DFT results

* SnGe2S5 (No. 92): PBEsol volume of the unit cell (64 atoms) 1560 Å³, volume per atom 24.37 Å³
* Sc2HfO5 (No. 15): SevenNet-0 (machine-learned potential) volume of the unit cell (Z = 4) 402.7 Å³
* WMnCo2 (F-43m): r2SCAN volume of the unit cell (Z = 4) 201.4 Å³, volume per atom 12.59 Å³
* BaCaSbBr (No. 166): SevenNet-0 (machine-learned potential) volume of the unit cell (hexagonal axes) 942.7 Å³, number of formula units Z 6
* Ta4OsSiB2 (No. 140): PBE volume of the unit cell 433.0 Å³, number of formula units Z 4
* Ga2V2S5 (No. 166): r2SCAN volume of the unit cell (hexagonal axes, 27 atoms) 532.2 Å³
* ZnB12N2 (No. 166): r2SCAN volume of the unit cell (hexagonal axes, 45 atoms) 339.3 Å³
* LaAgOS (No. 156): PBEsol volume of the unit cell (4 atoms) 85.63 Å³